Calculated properties

Calculations on a substitutional selenium impurity at the arsenic site in rhombohedral K3Ag3As2 [No. 166] (under the most favorable growth conditions for the defect) with r2SCAN+rVV10 with HSE06 band edges (remark: further charges may be stable) yield a charge-state +1 formation energy (EF at the VB maximum) of 0.05 eV and a charge-state -1 formation energy (EF at the VB maximum) of 3.60 eV.
With r2SCAN+rVV10 with HSE06 band edges, we obtain for an aluminum phosphide (100)/calcium chloride (010) heterostructure a valence-band offset (film minus the substrate) of 2.15 eV and a conduction-band offset (film minus the substrate) of -2.63 eV.
With r2SCAN meta-GGA, we obtain for La2Hf2O5Se2 [I4/mmm] a clamped-ion dielectric permittivity ε(∞) of 5.22, a vibrational part of the static dielectric constant of 10.3, an index of refraction (n) of 2.28, a birefringence of 0.117, a below-gap reflectance of 0.153 and an αel of 28.5 Å³ per formula unit.
With r2SCAN+rVV10, we obtain for TaSe2I2 [C2/m] a minimum Se–Se interatomic distance of 2.30 angstrom, a first-neighbor distance r(Ta–Se) of 2.61 angstrom and a first-neighbor distance r(Ta–I) of 2.97 angstrom.
With r2SCAN+SOC, we obtain for valence-band holes in monoclinic Ba3PdAl10O20 [No. 12] a maximum power factor per unit relaxation time (PF/τ) at 300 K of 7.0 ×10¹⁰ W/(m K² s), a maximum power factor per unit relaxation time (PF/τ) at 600 K of 9.6 ×10¹⁰ W/(m K² s) and a maximum power factor per unit relaxation time (PF/τ) at 900 K of 10 ×10¹⁰ W/(m K² s).
With r2SCAN-L, we obtain for tetragonal Ru4GeSi [No. 123] an atomic volume of 15 A^3/atom.
With r2SCAN meta-GGA, we obtain for monoclinic Ca3RuC4 [No. 12] an incompressibility of 75 GPa.
With r2SCAN+rVV10, we obtain for C16H20Gd2O20S2 [P-1] an avg. spin mag. moment per Gd (own + induced) of 7 Bohr magnetons.